Formula & Space group & Case & Method & Remark & Result \\
\hline
In$_{2}$CuAgSe$_{4}$ & I-42m, No. 121 & - & r²SCAN+rVV10 & - & mean Bader basin volume (Ag) 23.4 Å³; mean Bader basin volume (Cu) 15.4 Å³; mean Bader basin volume (In) 21.3 Å³; mean Bader basin volume (Se) 31.2 Å³ \\
CdPb$_{3}$S$_{4}$ & Amm2, No. 38 & - & B1WC & - & calculated band gap 1.25 eV \\
Cmc2$_{1}$ SrBi$_{2}$Ta$_{2}$O$_{9}$(110) contacted by Pmmn RuB$_{2}$(110) & - & - & r²SCAN+rVV10 with HSE06 band edges & this method failed a lab check: a barrier's change between two metals on one substrate & electron barrier 0.54 eV; hole barrier 3.20 eV \\
Ga2GeO5 & P21/m & temperature: 300 & Boltzmann equation in PET-MAD, on a structure that the potential relaxed and DFT didn't & - & share of the lattice thermal conductivity that is tunnelling between modes at 300 K by the Boltzmann equation in a learned potential 15.05 %; share of the heat-carrying phonons' scattering that is by four-phonon collisions at 300 K by the Boltzmann equation in a learned potential 18.3 %; free path beyond which half of the heat is carried at 300 K by the Boltzmann equation in a learned potential 7.8 nm; lattice thermal conductivity along a at 300 K by the Boltzmann equation in a learned potential 1.93 W/(m K); lattice thermal conductivity along b at 300 K by the Boltzmann equation in a learned potential 5.80 W/(m K); lattice thermal conductivity along c at 300 K by the Boltzmann equation in a learned potential 2.31 W/(m K) \\
Zr2CoAl3 & P63/mmc & - & DFT (r2SCAN) & - & magnetisation 0.30 T; spin polarisation at Fermi level -7 % \\
Ta$_{2}$Zn$_{4}$O$_{9}$ & P-3c1, No. 165 & - & HSEsol & - & volume 10.7 Å³ per atom \\
YCa$_{2}$SbO$_{6}$ & R-3, No. 148 & - & DFT (r2SCAN) & - & electron Frohlich coupling 2.17; electron polaron binding 142 meV; electron polaron mass 0.70 m_e; hole Frohlich coupling 4.94; hole polaron binding 337 meV; mean longitudinal polar phonon 64 meV \\
Ni$_{5}$Zr$_{3}$ & Cmcm, No. 63 & - & DFT (r2SCAN) & - & interband ε2 (3 eV) 16; interband ε2 (5 eV) 8.4 \\
CuSc$_{2}$S & Cmcm, No. 63 & - & hybrid DFT (HSE06) & - & density of states within about 0.2 eV of the Fermi level 0.394 states/eV per atom \\
Fddd Ag$_{2}$SO$_{4}$(011)/R-3m NaHoS$_{2}$(10-14) heterointerface & - & - & r²SCAN+rVV10 with HSE06 band edges & 4f levels left out & valence offset (film less substrate) -0.652 eV; conduction offset (film less substrate) -0.600 eV \\
Ca$_{2}$Mg(NO$_{3}$)$_{6}$·12H$_{2}$O & R-3, No. 148 & - & r²SCAN+rVV10 & - & electron mass (along c) 19 m_e \\
CrHg$_{2}$Rb$_{2}$Br$_{4}$ & I4/mmm, No. 139 & - & r²SCAN+rVV10 & - & volume 30.9 Å³ per atom \\